{"compound": "Sc4Zn3CdSn4", "space_group": "Imm2", "method": "r2SCAN meta-GGA", "cell volume V [Å³]": 491.6, "number of formula units Z": 2, "volume per atom [Å³]": 20.48}
{"compound": "As2CuNiSr2", "space_group": "P-6m2", "method": "MACE-MPA-0 (machine-learned potential)", "unit cell volume (Z = 1) [Å³]": 133.4, "volume per atom [Å³]": 22.24}
{"compound": "Al4LuY3", "space_group": "Im-3m", "method": "r2SCAN-L", "unit cell volume [Å³]": 361.1, "number of atoms in the cell": 16, "volume per atom [Å³]": 22.57}
{"compound": "Co7V", "space_group": "Fm-3m", "method": "r2SCAN meta-GGA", "cell volume [Å³]": 352.6, "number of formula units Z": 4}
{"compound": "Al3GaV12", "space_group": "Pmmm", "method": "r2SCAN meta-GGA", "cell volume (16 atoms) [Å³]": 221.6, "volume per atom [Å³]": 13.85}
{"compound": "Cl3Rb5Te", "space_group": "R3m", "method": "r2SCAN meta-GGA", "conventional cell volume (hexagonal axes, Z = 3) [Å³]": 1042}
{"compound": "Os2Si2Sm", "space_group": "I4/mmm", "method": "r2SCAN meta-GGA", "cell volume V [Å³]": 170.6, "number of atoms in the cell": 10}
{"compound": "body-centered cubic K", "method": "r2SCAN+D3(BJ)", "cell volume [Å³]": 148.3, "number of atoms in the cell": 2}
{"compound": "MgPt5Si", "space_group": "P4/mmm", "method": "r2SCAN meta-GGA", "conventional cell volume [Å³]": 107.6, "number of formula units Z": 1}
{"compound": "PbTa5Ge6", "space_group": "Cmmm", "method": "DFT (PBEsol)", "volume of the conventional unit cell [Å³]": 446.9, "number of formula units Z": 2}
{"compound": "AsCoFe", "space_group": "F-43m", "method": "PET-OMat-S (machine-learned potential)", "cell volume V (12 atoms) [Å³]": 160.2, "volume per atom [Å³]": 13.35}
{"compound": "HfO4Ti", "space_group": "I4_1/a", "method": "r2SCAN meta-GGA", "unit-cell volume [Å³]": 253.7, "number of atoms in the cell": 24, "volume per atom [Å³]": 10.57}